Calculated properties

1. Hf6MnGa2 (P-62m): DFT-r2SCAN energy above the convex hull 51 meV/atom, E_coh per atom 5.52 eV per atom, electronic DOS g(E_F) 0.77 per eV per atom, γ_bare 16.29 mJ/(mol K²), crystal density 11.98 g/cc, formation energy per atom including spin-orbit coupling -0.295 eV per atom
2. ScCoNiAl (F-43m, no. 216): DFT-r2SCAN energy above the convex hull 0.0 meV/atom, E_coh per atom 4.80 eV per atom, electronic DOS g(E_F) 0.37 per eV per atom, γ_bare 3.48 mJ/(mol K²), crystal density 5.79 g/cc
3. YPu2Br6 (C2/m, no. 12): r2SCAN+rVV10 energy above the convex hull 43 meV/atom, E_coh per atom 4.11 eV per atom, electronic DOS g(E_F) 0.53 per eV per atom, γ_bare 11.34 mJ/(mol K²), crystal density 6.30 g/cc, formation energy per atom including spin-orbit coupling -1.767 eV per atom
4. Ni3RhSe4 (P-43m): DFT-r2SCAN energy above the convex hull 103 meV/atom, E_coh per atom 3.97 eV per atom, electronic DOS g(E_F) 0.75 per eV per atom, γ_bare 14.08 mJ/(mol K²), crystal density 6.81 g/cc
5. Pt2GaAl3 (Pmc21, no. 26): DFT-r2SCAN energy above the convex hull 124 meV/atom, E_coh per atom 4.94 eV per atom, electronic DOS g(E_F) 0.31 per eV per atom, γ_bare 4.32 mJ/(mol K²), crystal density 9.62 g/cc, formation energy per atom including spin-orbit coupling -0.766 eV per atom
6. HfTi4Ir5 (P4/mmm, no. 123): DFT-r2SCAN energy above the convex hull 43 meV/atom, E_coh per atom 7.01 eV per atom, electronic DOS g(E_F) 0.74 per eV per atom, γ_bare 17.5 mJ/(mol K²), crystal density 14.43 g/cc, formation energy per atom including spin-orbit coupling -0.933 eV per atom
7. Hf3VRu4 (P4/mmm): DFT-r2SCAN energy above the convex hull 52 meV/atom, E_coh per atom 6.80 eV per atom, electronic DOS g(E_F) 0.25 per eV per atom, γ_bare 4.80 mJ/(mol K²), crystal density 12.83 g/cc, formation energy per atom including spin-orbit coupling -0.685 eV per atom
8. skutterudite EuRu4Sb12: DFT-r2SCAN energy above the convex hull 0.0 meV/atom, E_coh per atom 3.77 eV per atom, electronic DOS g(E_F) 0.57 per eV per atom, γ_bare 23.0 mJ/(mol K²), crystal density 8.22 g/cc, formation energy per atom including spin-orbit coupling -0.364 eV per atom; vs measured: Sommerfeld coefficient = 72.9 mJ/(mol K²) (filled skutterudite, single crystal)